DFT (r2SCAN) gives CrFeSb4 (P2/m) a conventional cell volume of 131.9 Å³ and a number of atoms in the cell of 6.

DFT (r2SCAN) predicts that Tl$_5$Cu$_9$Te$_{10}$ (I$\bar{4}$) has a conventional cell volume (Z = 2) of 1232 Å³.

DFT (r2SCAN) predicts that CaHfNi$_2$ (P4/mmm) has a conventional cell volume of 71.52 Å³, a number of formula units Z of 1 and a volume per atom of 17.88 Å³.

PET-OMat-S (machine-learned potential) gives CaPbSn$_2$Se$_6$ (P4/mmm) a conventional cell volume of 297.2 Å³, a number of formula units Z of 1 and a volume per atom of 29.73 Å³.

hybrid DFT (HSE06) gives Sr$_6$ScCr(BO$_3$)$_6$ (R$\bar{3}$) a conventional cell volume (hexagonal axes, 96 atoms) of 1148 Å³.

DFT-LDA gives Nb2Co4Al3 (P-3m1) (remark: doubtful) a conventional cell volume (Z = 1) of 113.6 Å³.

DFT-LDA gives Ta2CO (P-3m1) a conventional cell volume (8 atoms) of 87.54 Å³.

MS0 gives Sc$_2$NiTl (P4/mmm) a conventional cell volume of 76.82 Å³ and a number of formula units Z of 1.

r2SCAN+U gives NiSi$_2$O$_5$ (P$\bar{1}$) a conventional cell volume of 329.3 Å³ and a number of atoms in the cell of 32.

PBE+U gives CaCoB$_3$O$_7$ (Cmme) a conventional cell volume of 415.2 Å³ and a number of atoms in the cell of 48.

optB88-vdW predicts that C40 TaSi2 (P6422) has a conventional cell volume of 133.3 Å³, a number of atoms in the cell of 9 and a volume per atom of 14.81 Å³.

DFT (r2SCAN) gives CaAu4Si2 (Cmmm) a conventional cell volume of 260.1 Å³ and a number of atoms in the cell of 14.

PET-OMat-S (machine-learned potential) predicts that Cd$_3$HgS$_4$ (Cmmm) has a conventional cell volume (16 atoms) of 340.5 Å³.

hybrid DFT (HSE06) gives NaCdP (Pnma) a conventional cell volume of 251.6 Å³, a number of atoms in the cell of 12 and a volume per atom of 20.97 Å³.

SevenNet-l3i5+D3(BJ) (machine-learned potential) predicts that WMoS$_3$Se (P2/m) has a conventional cell volume (12 atoms) of 214.3 Å³ and a volume per atom of 17.86 Å³.

DFT (PBE) gives MgV2Ga4 (I4/mmm) a conventional cell volume (Z = 2) of 221.6 Å³.

r2SCAN+rVV10 gives Gd(NO$_3$)(OH)$_2$ (P2$_1$) a conventional cell volume of 176.2 Å³ and a number of atoms in the cell of 18.

DFT (r2SCAN) predicts that RbCdAsF$_6$ (P312) has a conventional cell volume (Z = 1) of 171.8 Å³.

r2SCAN+U+rVV10 gives VMoO5 (P4/n) a conventional cell volume (Z = 2) of 175.7 Å³ and a volume per atom of 12.55 Å³.

DFT (r2SCAN) gives HT-YbPdSb a conventional cell volume of 264.6 Å³ and a number of atoms in the cell of 12.

DFT (r2SCAN) predicts that Co$_7$Ni$_2$Al (P2/m) has a conventional cell volume of 111.1 Å³, a number of atoms in the cell of 10 and a volume per atom of 11.11 Å³.

DFT (r2SCAN) predicts that MgIn$_2$GeO$_6$ (R3) has a conventional cell volume (hexagonal axes) of 332.7 Å³ and a number of formula units Z of 3.

DFT (PBE) predicts that SrCaTi$_2$O$_6$ (I$\bar{4}$2m) has a conventional cell volume of 237.0 Å³ and a number of formula units Z of 2.

r2SCAN+D4 predicts that Sr$_3$Ga$_3$TaSi$_2$O$_{14}$ (P321) has a conventional cell volume of 300.8 Å³ and a number of formula units Z of 1.

TPSS gives TaRu (P4/mmm) a conventional cell volume of 31.54 Å³ and a number of atoms in the cell of 2.

PBE+D3(BJ) predicts that NbSn$_3$S$_8$ (P$\bar{6}$m2) has a conventional cell volume of 250.8 Å³ and a number of atoms in the cell of 12.

DFT (r2SCAN) predicts that HfTiNb$_2$ (Fm$\bar{3}$m) has a conventional cell volume of 298.9 Å³ and a number of formula units Z of 4.

DFT (r2SCAN) gives YTeCl (Pmmn) a conventional cell volume (6 atoms) of 206.7 Å³.

DFT (PBE) predicts that Zr4Nb5Ga (P4mm) has a conventional cell volume of 198.3 Å³ and a number of formula units Z of 1.

DFT (r2SCAN) predicts that BaTcO$_3$ (P6$_3$/mmc) has a conventional cell volume of 276.6 Å³, a number of atoms in the cell of 20 and a volume per atom of 13.83 Å³.

DFT (r2SCAN) predicts that Cu$_7$Ge (Immm) has a conventional cell volume (16 atoms) of 189.9 Å³.

DFT (r2SCAN) predicts that Ti$_2$Mo (C2/m) has a conventional cell volume of 196.0 Å³, a number of atoms in the cell of 12 and a volume per atom of 16.33 Å³.